* La₂ZrPt₄Ge₃ (lanthanum zirconium platinum germanide) in No. 115: r2SCAN meta-GGA Fermi-level DOS including spin-orbit effects 0.62 per eV per atom
* Cu₂Au₄AlSb (copper gold aluminum antimonide) in No. 166: r2SCAN meta-GGA Fermi-level DOS including spin-orbit effects 0.32 per eV per atom
* intermetallic Pd₁₂GaSn₃ in No. 123: r2SCAN meta-GGA Fermi-level DOS including spin-orbit effects 0.58 per eV per atom
* ScPdPt6 in P4/mmm: r2SCAN meta-GGA Fermi-level DOS including spin-orbit effects 1.07 per eV per atom
* intermetallic La₈Pt₅Au in No. 82: r2SCAN meta-GGA Fermi-level DOS including spin-orbit effects 0.98 per eV per atom
* intermetallic SrIn₃Sn in No. 63: r2SCAN meta-GGA Fermi-level DOS including spin-orbit effects 0.29 per eV per atom
* intermetallic Au₂Zn₃Sn₂ in No. 194: r2SCAN meta-GGA Fermi-level DOS including spin-orbit effects 0.35 per eV per atom
* Ba2Au3 in Cmcm: r2SCAN meta-GGA Fermi-level DOS including spin-orbit effects 0.53 per eV per atom
* TiTaGeC in P-6m2: r2SCAN meta-GGA Fermi-level DOS including spin-orbit effects 0.49 per eV per atom
* Pd₆Au₅Ge (palladium gold germanide) in No. 71: r2SCAN meta-GGA Fermi-level DOS including spin-orbit effects 0.27 per eV per atom
* intermetallic Hf₃Co₈Cu in No. 160: r2SCAN meta-GGA Fermi-level DOS including spin-orbit effects 0.95 per eV per atom, E_coh (SOC) 5.12 eV atom⁻¹
* Mn4PuS8 in R-3m: r2SCAN meta-GGA Fermi-level DOS including spin-orbit effects 0.51 per eV per atom
* InTa₅S₈ (indium tantalum sulfide) in No. 12: r2SCAN meta-GGA Fermi-level DOS including spin-orbit effects 0.45 per eV per atom
* Ag₆CdTe₄ (silver cadmium telluride) in No. 121: r2SCAN+rVV10 Fermi-level DOS including spin-orbit effects 0.003 per eV per atom
* Ta₃CAs in No. 63: r2SCAN meta-GGA Fermi-level DOS including spin-orbit effects 0.40 per eV per atom
* NaIr₃B₂ (sodium iridium boride) in No. 191: r2SCAN meta-GGA Fermi-level DOS including spin-orbit effects 0.38 per eV per atom, E_coh (SOC) 5.74 eV atom⁻¹